tetragonal Ag4Ir5 in I4/mmm, no. 139
functional: PBEsol
unit cell volume (Z = 2): 272.1 Å³

tetragonal LuAg2 in I4/mmm, no. 139
functional: rVV10
volume of the unit cell (6 atoms): 125.4 Å³
volume per atom: 20.89 Å³

BaClBr in R-3m
functional: SevenNet-0 (machine-learned potential)
unit cell volume (hexagonal axes): 662.7 Å³
number of atoms in the cell: 18
volume per atom: 36.81 Å³

monoclinic Cd5Hg2STe6 in Cm, no. 8
functional: PET-OMat-S+D3(BJ) (machine-learned potential)
unit-cell volume (Z = 2): 931.8 Å³

rhombohedral RbCl3 in R-3m, no. 166
functional: r2SCAN+rVV10
volume of the unit cell (hexagonal axes, 12 atoms): 333.6 Å³

orthorhombic Al4P3Sb in Amm2, no. 38
functional: PET-OMAD-S (machine-learned potential)
volume of the conventional unit cell: 358.1 Å³
number of formula units Z: 2

tetragonal mercury oxide (HgO) in I4/mmm, no. 139
functional: rev-vdW-DF2
unit cell volume (4 atoms): 58.56 Å³

monoclinic SmHoNCl3 in C2/m, no. 12
functional: r2SCAN+rVV10
cell volume: 544.1 Å³
number of atoms in the cell: 24

rhombohedral Ca3SnO4 in R3m, no. 160
functional: r2SCAN
cell volume V (hexagonal axes): 350.9 Å³
number of atoms in the cell: 24
volume per atom: 14.62 Å³

tetragonal YZnNiGe2 in I-4m2, no. 119
functional: SevenNet-l3i5 (machine-learned potential)
cell volume (Z = 2): 173.2 Å³

tetragonal Ca2Ni4AgAs3 in P-4m2, no. 115
functional: HSE06
unit-cell volume (10 atoms): 164.6 Å³
volume per atom: 16.46 Å³

hexagonal ScInS2 in P6_3/mmc, no. 194
functional: PET-OMAD-S (machine-learned potential)
conventional cell volume: 171.5 Å³
number of formula units Z: 2

hexagonal VNi2Bi in P6_3/mmc, no. 194
functional: r2SCAN
unit-cell volume: 122.8 Å³
number of formula units Z: 2

HfTiC2 in R-3m
functional: PBE
cell volume (hexagonal axes): 136.8 Å³
number of formula units Z: 3

MgNb2O6 in C2/m
functional: HSE06
volume of the conventional unit cell (Z = 2): 222.4 Å³

Cs2NiVBr6 in Fm-3m
functional: r2SCAN+U+rVV10
cell volume V (Z = 4): 1166 Å³